DFT results

When Sn on Bi's site in Bi2P4O13 in C2/c is calculated with r2SCAN with HSE06 band edges (remark: further charges may be stable), the zero-phonon line for electron capture in charge state 0 is 3.63 eV, the lattice relaxation energy for electron capture by the 0 charge state is 1.47 eV, the average phonon energy ⟨ħω⟩ for electron trapping at a defect of charge 0 is 72 meV, the Huang–Rhys factor S (lower bound, electron capture, q = 0) is 20.6, the classical CC-diagram barrier to nonradiative electron trapping by a defect of charge 0 is 0.79 eV and the luminescence band maximum for radiative capture of an electron by the defect with charge 0 is 2.16 eV.